DFT results

sodium bismuth fluoride (No. 166); PBE+D3; unit cell volume (hexagonal axes) 281.8 Å³; number of atoms in the cell 18
HgNaBr3 (No. 221); PET-MAD-S 1.6 (machine-learned potential); conventional cell volume 168.0 Å³; number of formula units Z 1
Co2LiS4 (No. 227); DFT (LDA); unit cell volume 825.9 Å³; number of atoms in the cell 56
Pb4GeS3Se2 (No. 107); vdW-DF3-opt1; volume of the unit cell 520.3 Å³; number of atoms in the cell 20
SnMg4S4Te (No. 160); DFT-PBEsol; volume of the conventional unit cell (hexagonal axes, Z = 3) 605.6 Å³; volume per atom 20.19 Å³
Ir4P3N5 (P1); DFT-PBEsol; conventional cell volume (Z = 1) 134.3 Å³
SnGeSeTe (P4mm); PET-OMat-S (machine-learned potential); unit cell volume 114.9 Å³; number of formula units Z 1
ZrW2S5Te (No. 8); PET-MAD-S 1.6+D3(BJ) (machine-learned potential); unit-cell volume (18 atoms) 377.1 Å³